{"compound": "Na3Tl2InO6", "space_group": "C2/m", "method": "r2SCAN", "electron mass (along b) [m_e]": 0.27, "electron mass (along a) [m_e]": 0.27, "electron mass (normal to the ab plane) [m_e]": 0.33}